DFT results

formula, symmetry, system, functional, remark, result
La2Sc2Si2O, I4/mmm, -, r2SCAN, -, size of the Sc NMR quadrupolar coupling CQ 12.6 MHz; position of the highest-frequency peak in the scandium NQR spectrum 2.70 MHz; main component Vzz of the EFG tensor at Si 0.05 ×10²¹ V/m²; (Vxx − Vyy)/Vzz at the Si site 0.00; main component Vzz of the EFG tensor at O 1.43 ×10²¹ V/m²; (Vxx − Vyy)/Vzz at the O site 0.00
Sb2SiTe4, R-3m, electrons, HSE06 + spin-orbit coupling, -, absolute Seebeck coefficient S(T = 300 K) at doping level N = 1e+18 cm⁻³ -312 uV/K; absolute Seebeck coefficient S(T = 300 K) at doping level N = 1e+19 cm⁻³ -183 uV/K; absolute Seebeck coefficient S(T = 300 K) at doping level N = 1e+21 cm⁻³ -66 uV/K
Mo2S3Te, Pm, -, HSE06+D3(BJ), -, lowest optical phonon frequency at Γ (imaginary shown as negative) 134.1 cm^-1
MgZn2TeO6, C2/c, -, r2SCAN, -, electron effective mass for density of states calculations 0.32 m0; electron effective density of states (Nc) at room temperature 4.6e+18 cm⁻³; energy separation between the two lowest conduction bands 2.14 eV; hole effective mass 4.0 m0; valence-band density-of-states effective mass 13 m0; hole effective density of states (Nv) at room temperature 1.1e+21 cm⁻³
Ni2CoScC, P4/mmm, -, r2SCAN, -, free-carrier plasma energy without interband screening 2.94 eV; lowest-energy plasmon 10.63 eV; αs (opaque sample) 52 %; light transmittance τv of a 10 nm layer 30 %; hyperbolic window width 0.00 eV; average interband dielectric loss factor ε″ over the 800–2500 nm band 22
BaLi2SiS4, I-42m, -, r2SCAN, -, heat of formation -1.60 eV/atom
CoZnSr2O2S2, P3m1, -, r2SCAN, -, ΔE to next VB (same spin) 0.00 eV
Ba2Zn3, P-3m1, -, vdW-DF-cx, -, volume 28.9 Å³/atom
Ta2O5-TiO2 glass (molar ratio 34.2:65.8), -, -, r2SCAN+rVV10, a learned potential made the glass, mass density (ρ) 6.118 g/cm³; Young's modulus E 103.710 GPa; average number of nearest neighbors per cation 5.660; average bond length 1.944 Å; formation energy -3.137 eV/atom
Ni6OF11, Cm, -, r2SCAN+U, -, hull distance 34 meV atom⁻¹; calculated density 4.81 g/cm³
Ba2Re6S11, R-3c, -, r2SCAN, -, hull distance 0.0 meV atom⁻¹; cohesion energy 5.37 eV/atom; calculated density 7.31 g/cm³; ΔHf (incl. SOC) -1.036 eV/atom
Y4PtZn3, P4/mmm, -, r2SCAN, -, stiffness coefficient c11 118 GPa; stiffness coefficient c12 60.4 GPa; stiffness coefficient c13 54.0 GPa; stiffness coefficient c33 103 GPa; stiffness coefficient c44 45.4 GPa; stiffness coefficient c66 47.7 GPa
ZnZrCd, P4/nmm, -, AM05, -, DOS near EF (about ±0.4 eV) 0.536 states/eV per atom
HfGe, P63/mmc, -, r2SCAN, -, orbital-resolved DOS at EF for Hf 5d (eV⁻¹ per Hf atom) 0.20; orbital-resolved DOS at EF for Ge 4s (eV⁻¹ per Ge atom) 0.002; orbital-resolved DOS at EF for Ge 4p (eV⁻¹ per Ge atom) 0.027
Si4S7O, P1, -, PBEsol, -, lowest optical phonon frequency at Γ (imaginary shown as negative) 58.04 cm^-1
ZrSr2F8, I-42m, -, r2SCAN shifted to the HSE06 gap, -, "photon energy at which the direct absorption coefficient reaches 1 μm⁻¹ 8.96 eV; calculated optical absorption onset relative to Eg 0.15 eV; photon energy at which the direct absorption coefficient reaches 10 μm⁻¹ 9.59 eV; linear absorption coefficient (direct transitions, 589 nm) 0.00 per μm; ideal solar cell efficiency η (thickness L = 0.5 μm, direct absorption) 0.0 %"